First-principles data

Within DFT-r2SCAN, LaYAl2O6 in R32 is found to have a unit cell volume (hexagonal axes, 30 atoms) of 316.5 Å³ and a volume per atom of 10.55 Å³. Within DFT-r2SCAN, Ac4Cu4O4SSe3 in I4mm is found to have a unit cell volume of 612.7 Å³ and a number of formula units Z of 2. V4CrMn3 intermetallic in P4/mmm was studied in PET-OMat-S (machine-learned potential), where its unit cell volume equals 95.86 Å³ and its number of atoms in the cell equals 8. Within DFT-r2SCAN, Y3Ge4 in Cmcm is found to have a unit cell volume of 620.5 Å³ and a number of formula units Z of 4. Within SevenNet-0 (machine-learned potential), zinc metasilicate in C2/m is found to have a unit cell volume (Z = 4) of 195.8 Å³ and a volume per atom of 9.789 Å³. Ir3Al5 intermetallic in P2/m was studied in r2SCAN+SOC, where its unit cell volume (Z = 1) equals 126.7 Å³. Within DFT-r2SCAN, thallium silver magnesium telluride (TlAgMg2Te3) in P3m1 is found to have a unit cell volume (7 atoms) of 225.7 Å³ and a volume per atom of 32.24 Å³. Hf2PdIr intermetallic in Fm-3m was studied in DFT-PBEsol, where its unit cell volume equals 277.3 Å³ and its number of atoms in the cell equals 16. C12H21N2NaS in P-1 was studied in r2SCAN+rVV10, where its unit cell volume (74 atoms) equals 654.9 Å³. Y3RuNi2 intermetallic in P4/mmm was studied in r2SCAN+rVV10, where its unit cell volume (Z = 1) equals 114.2 Å³. Within DFT-r2SCAN, Ba2BiSbO2Te3 in Cm is found to have a unit cell volume of 547.4 Å³ and a number of atoms in the cell of 18. Within DFT-PBEsol, neodymium rhodium silicide (NdRh2Si2) in I4/mmm is found to have a unit cell volume of 166.0 Å³, a number of formula units Z of 2 and a volume per atom of 16.60 Å³.